Computed values

Hg3ZnS4 [I-42m]; optB88-vdW; unit cell volume 399.2 Å³; number of formula units Z 2
indium gallium nitride (InGaN₂) [P3m1]; MACE-MPA-0 (machine-learned potential); unit-cell volume 55.32 Å³; number of formula units Z 1; volume per atom 13.83 Å³
AsGa₃P₂ [P3m1]; r²SCAN-L; unit cell volume (Z = 1) 126.8 Å³; volume per atom 21.13 Å³
potassium thallium oxide (KTlO) [C2/m]; PET-OMat-S (machine-learned potential); cell volume 299.1 Å³; number of formula units Z 4
intermetallic CoNiAl [P3m1]; EAM (force field); cell volume V 75.70 Å³; number of atoms in the cell 6; volume per atom 12.62 Å³
intermetallic IrZn₂ [P-62m]; GGA-PBEsol; unit-cell volume 126.1 Å³; number of formula units Z 3; volume per atom 14.02 Å³
PbSiAs2 [R3m]; LDA; cell volume V (hexagonal axes) 333.4 Å³; number of atoms in the cell 12
lead telluride (PbTe₃) [P-42₁m]; HSE06+D3; unit cell volume 236.6 Å³; number of atoms in the cell 8; volume per atom 29.57 Å³
LiNO₃ [R-3c]; revPBE+D3(BJ); cell volume V (hexagonal axes) 296.8 Å³; number of atoms in the cell 30
KZn4P3 [R-3m]; r²SCAN; cell volume V (hexagonal axes, 24 atoms) 478.1 Å³
rubidium tin lead bromide (Rb₄SnPb₃Br₁₂) [I4/m]; MACE-MPA-0+D3(BJ) (machine-learned potential); unit cell volume (40 atoms) 1537 Å³
zirconium tungsten titanium carbide (Zr₂WTi₂C₅) [R3m]; GGA-PBEsol; unit cell volume (hexagonal axes, Z = 3) 331.8 Å³
lanthanum palladium silicide (LaPdSi) [P-6m2]; vdW-DF-cx (remark: doubtful: it relaxed to a cell whose proportions differ from the given one's by over 8%); cell volume V (Z = 1) 65.24 Å³
Li5RuO4 [C2/m]; SevenNet-0 (machine-learned potential); cell volume (Z = 2) 207.9 Å³; volume per atom 10.39 Å³
HLaO₃Se [P2₁/m]; r²SCAN+D4; cell volume V 227.1 Å³; number of formula units Z 2
NiO₆PoSr₂ [Fm-3m]; r²SCAN+U; unit cell volume (40 atoms) 528.8 Å³; volume per atom 13.22 Å³
intermetallic SrAgBi [P6₃mc]; HSE06; cell volume (Z = 2) 182.1 Å³
beryllium manganese oxide (BeMn₃O₄) [I-42m]; r²SCAN+U; unit cell volume 179.7 Å³; number of atoms in the cell 16
neodymium copper titanium oxide (Nd₂CuTiO₆) [P-1]; r²SCAN; cell volume V (Z = 2) 241.2 Å³; volume per atom 12.06 Å³
CoSSe₂Th₄ [P2/m]; r²SCAN+rVV10; unit cell volume 201.1 Å³; number of formula units Z 1
CSi₇ [P-43m]; GFN1-xTB (tight binding); volume of the conventional unit cell 151.1 Å³; number of atoms in the cell 8; volume per atom 18.89 Å³
intermetallic BaAuBi [P6₃/mmc]; optB88-vdW; unit cell volume (6 atoms) 198.3 Å³; volume per atom 33.06 Å³
potassium bismuth oxide (K₁₅Bi₁₇O₃₂) [C2]; r²SCAN+rVV10; volume of the unit cell (128 atoms) 2368 Å³; volume per atom 18.50 Å³
rutile SnO2 [P42/mnm]; OFR2; unit-cell volume (6 atoms) 73.08 Å³
MnO₇SeW [P-3]; r²SCAN+U+rVV10; unit cell volume 721.2 Å³; number of atoms in the cell 60
lithium silver vanadium oxide (LiAg₂VO₄) [I-42m]; r²SCAN; cell volume V 210.6 Å³; number of atoms in the cell 16; volume per atom 13.16 Å³
Ag; r²SCAN; conventional cell volume 69.11 Å³; number of atoms in the cell 4
intermetallic Fe₅PtCoNi₃ [P4mm]; GGA-PBEsol; unit cell volume (Z = 1) 113.9 Å³; volume per atom 11.39 Å³
hafnium tantalum oxide (Hf₃TaO) [Pm-3m]; r²SCAN; unit-cell volume (Z = 1) 87.30 Å³
NO₃Sr₂Ta [Immm]; r²SCAN; conventional cell volume (Z = 2) 205.5 Å³
osmium fluoride (OsF₆) [P-31m]; LDA; volume of the conventional unit cell (Z = 1) 78.79 Å³
ordered Ge₀.₃₇₅Si₀.₆₂₅ [Amm2]; r²SCAN; unit cell volume (16 atoms) 338.2 Å³; volume per atom 21.14 Å³